First-principles data

Q: What does DFT-r2SCAN give for Zr2Ni6Ge (space group P-3m1)?
A: The energy above hull is 76 meV/atom, the cohesive energy is 5.23 eV/atom, the states at Fermi level is 0.67 per eV per atom, the unenhanced Sommerfeld coefficient is 14.13 mJ/(mol K²) and the density is 8.45 g/cm³.